Calculated properties

* Zn5STe4 in R3m: HSE06 frequency of the lowest Γ-point optical mode (negative values denote imaginary frequencies) 32.13 cm-1